Q: What does DFT (r2SCAN) give for Sc<sub>3</sub>Pt<sub>4</sub>Si<sub>4</sub> (space group #71)?
A: The electron occupation of the 3d subshell per scandium atom is 1.9, the occupied Sc 3d band center relative to the Fermi level is -2.54 eV, the electron occupation of the 5d subshell per platinum atom is 9.0, the occupied Pt 5d band center relative to the Fermi level is -4.50 eV, the electron occupation of the 3p subshell per silicon atom is 3.1 and the occupied Si 3p band center relative to the Fermi level is -4.14 eV.

Q: What does DFT (r2SCAN) give for Sr2AgIn2 (space group Amm2)?
A: The ε<sub>2</sub> at 3 eV excluding the intraband (Drude) term is 9.5 and the ε<sub>2</sub> at 5 eV excluding the intraband (Drude) term is 4.0.

Q: What does HSE06 + SOC give for electrons as charge carriers in Tl<sub>3</sub>ScF<sub>6</sub> (space group #225)?
A: The Seebeck coefficient α for a doping density of 1e+18/cm³ at 900 K is -723 uV/K, the Seebeck coefficient α for a doping density of 1e+19/cm³ at 900 K is -524 uV/K, the Seebeck coefficient α for a doping density of 1e+20/cm³ at 900 K is -327 uV/K and the Seebeck coefficient α for a doping density of 1e+21/cm³ at 900 K is -133 uV/K.

Q: What does a dielectric-dependent hybrid + SOC give for the interface of lanthanum scandate with strontium hafnate, strained to LaScO<sub>3</sub> (001)?
A: The valence band offset of LaScO<sub>3</sub> with respect to SrHfO<sub>3</sub> is 0.517 eV, the calculated E<sub>g</sub>(LaScO<sub>3</sub>) is 6.168 eV and the calculated E<sub>g</sub>(SrHfO<sub>3</sub>) is 6.402 eV.

Task: estimate the DFT (r2SCAN) result for Sr<sub>2</sub>RhIrIn<sub>4</sub> (space group #38).
Answer: bare intraband plasma frequency ħω_p 4.23 eV, smallest eigenvalue of the unscreened plasma frequency tensor 3.04 eV, lowest plasmon energy 11.81 eV, negative of the ratio of the real to the imaginary part of the permittivity at 633 nm 0.33, absorptance averaged over the solar spectrum in the opaque limit 42 % and visible light transmission (VLT) through a 10 nm film 36 %

Task: estimate the hybrid DFT (HSE06) result for SrEuCu<sub>2</sub>Se<sub>2</sub>F<sub>2</sub> (space group #99).
Answer: calculated E<sub>gap</sub> 2.2 eV

Q: What does r2SCAN+D3(BJ) give for a 2D sheet of SnHgSe<sub>2</sub> (bilayer, parallel stacking, Se over Sn)?
A: The interlayer binding energy of the bilayer is 0.295 J/m2.

Q: What does DFT (r2SCAN) give for Gd3Ru4Si12 (space group Cmce)?
A: The density of states at the Fermi energy is 0.19 per eV per atom.